DFT results

Task: estimate the r2SCAN+U result for titanium(IV) sulfite (Ti(SO₃)₂) in P2₁/c, #14.
Answer: molar heat capacity at constant volume at 50 K 27.0 J/(mol K), molar heat capacity at constant volume at 100 K 65.7 J/(mol K), molar heat capacity at constant volume at 200 K 120.6 J/(mol K), molar heat capacity at constant volume at 298 K 153.9 J/(mol K), molar heat capacity at constant volume at 600 K 198.9 J/(mol K) and molar heat capacity at constant volume at 1000 K 214.2 J/(mol K)

Q: What does r²SCAN give for Co₅B₁₆ in Pmma, #51?
A: The molar heat capacity at constant volume at 50 K is 13 J/(mol K), the molar heat capacity at constant volume at 100 K is 71 J/(mol K), the molar heat capacity at constant volume at 200 K is 206 J/(mol K), the molar heat capacity at constant volume at 298 K is 309 J/(mol K), the molar heat capacity at constant volume at 600 K is 447 J/(mol K) and the molar heat capacity at constant volume at 1000 K is 494 J/(mol K).

Task: estimate the r2SCAN+rVV10 result for MgZnSe₂ in Pmn2₁, #31.
Answer: molar heat capacity at constant volume at 50 K 30.8 J/(mol K), molar heat capacity at constant volume at 100 K 60.8 J/(mol K), molar heat capacity at constant volume at 200 K 85.6 J/(mol K), molar heat capacity at constant volume at 298 K 92.8 J/(mol K), molar heat capacity at constant volume at 600 K 98.0 J/(mol K) and molar heat capacity at constant volume at 1000 K 99.2 J/(mol K)

Task: estimate the r²SCAN result for pyrochlore-type indium pyrosilicate (In2Si2O7).
Answer: molar heat capacity at constant volume at 50 K 24 J/(mol K), molar heat capacity at constant volume at 100 K 59 J/(mol K), molar heat capacity at constant volume at 200 K 133 J/(mol K), molar heat capacity at constant volume at 298 K 185 J/(mol K), molar heat capacity at constant volume at 600 K 244 J/(mol K) and molar heat capacity at constant volume at 1000 K 263 J/(mol K)

Q: What does r2SCAN+rVV10 give for alpha-technetium(III) chloride (TcCl3)?
A: The molar heat capacity at constant volume at 50 K is 22.4 J/(mol K), the molar heat capacity at constant volume at 100 K is 52.4 J/(mol K), the molar heat capacity at constant volume at 200 K is 80.8 J/(mol K), the molar heat capacity at constant volume at 298 K is 90.4 J/(mol K), the molar heat capacity at constant volume at 600 K is 97.2 J/(mol K) and the molar heat capacity at constant volume at 1000 K is 98.8 J/(mol K).

Q: What does r²SCAN give for PdPtTeO₆ in P3̄1c, #163?
A: The molar heat capacity at constant volume at 50 K is 23.4 J/(mol K), the molar heat capacity at constant volume at 100 K is 63.9 J/(mol K), the molar heat capacity at constant volume at 200 K is 126.9 J/(mol K), the molar heat capacity at constant volume at 298 K is 164.7 J/(mol K), the molar heat capacity at constant volume at 600 K is 206.1 J/(mol K) and the molar heat capacity at constant volume at 1000 K is 217.8 J/(mol K).

Task: estimate the r²SCAN result for Na₂MnTiS₄ in P2/m, #10.
Answer: molar heat capacity at constant volume at 50 K 40.8 J/(mol K), molar heat capacity at constant volume at 100 K 111.2 J/(mol K), molar heat capacity at constant volume at 200 K 168.8 J/(mol K), molar heat capacity at constant volume at 298 K 184.8 J/(mol K), molar heat capacity at constant volume at 600 K 196.0 J/(mol K) and molar heat capacity at constant volume at 1000 K 198.4 J/(mol K)

Q: What does r2SCAN+rVV10 give for KErTe₂ in R3̄m, #166?
A: The molar heat capacity at constant volume at 50 K is 52.4 J/(mol K), the molar heat capacity at constant volume at 100 K is 82.8 J/(mol K), the molar heat capacity at constant volume at 200 K is 95.2 J/(mol K), the molar heat capacity at constant volume at 298 K is 97.6 J/(mol K), the molar heat capacity at constant volume at 600 K is 99.2 J/(mol K) and the molar heat capacity at constant volume at 1000 K is 99.6 J/(mol K).